DFT results

At the r²SCAN level, the Mg-Cu-Ga compound MgCuGa$_2$ [R3m, #160] shows a 3d orbital population per Cu atom (occupied states) of 9.7, a centroid of the occupied Cu 3d PDOS (E$_F$ = 0) of -3.90 eV, a 4s orbital population per Ga atom (occupied states) of 1.3, a centroid of the occupied Ga 4s PDOS (E$_F$ = 0) of -6.51 eV, a 4p orbital population per Ga atom (occupied states) of 2.6 and a centroid of the occupied Ga 4p PDOS (E$_F$ = 0) of -3.52 eV.
At the r2SCAN+rVV10 with HSE06 band edges level, Pnma Ca2GeO4(010) on Pm-3m LaAlO3(110) shows a valence band offset ΔE$_v$ (positive if lower in LaAlO$_3$) of -0.858 eV and a conduction band offset ΔE$_c$ (positive if lower in LaAlO$_3$) of -0.274 eV.
According to r²SCAN, the Sc-Zr-Mn-Ni compound ScZrMnNi$_3$ [R3m, #160] has an imaginary part of the dielectric constant due to interband transitions at 3 eV of 17 and an imaginary part of the dielectric constant due to interband transitions at 5 eV of 8.0.
At the MACE-MPA-0+D3(BJ) (machine-learned potential) level, Cd3Mg2Se2Te3 [R3m] (remark: without LO-TO splitting) shows a maximum zone-center phonon frequency (no LO-TO splitting) of 292 cm-1.
According to r2SCAN+D3(BJ)-ATM+SOC, a neutral Ag-on-Pd antisite defect ($\mathrm{Ag_{Pd}}$) in L11 PdAg [R$\bar{3}$m, #166] (32-atom simulation cell) has a density of electronic states g(E) within roughly 0.4 eV on either side of the Fermi level of 0.422 states/eV per atom.
According to r²SCAN, PdP$_3$ (palladium triphosphide) [Im$\bar{3}$, #204] has a palladium 4d density of states at the Fermi energy per eV per palladium atom of 0.55 and a phosphorus 3p density of states at the Fermi energy per eV per phosphorus atom of 0.32.
According to HSE06, O migration by the vacancy mechanism in Sc2O3 (bixbyite, charge +2) (remark: not checked against measurements) has a single-hop energy barrier at the third-shortest hop distance of 2.84 Å of 0.67 eV.
According to r²SCAN, davanite (K$_2$TiSi$_6$O$_{15}$) has an absolute value of the nuclear quadrupole coupling constant of titanium of 12.2 MHz and a highest ν$_{NQR}$(Ti) of 2.57 MHz.